Calculated properties

According to r2SCAN meta-GGA, half-Heusler NbRuSb has an energy above hull of 0.0 meV/atom, a cohesive energy of 5.62 eV/atom, a density of 8.96 g/cm³ and a formation energy with spin-orbit coupling of -0.528 eV/atom.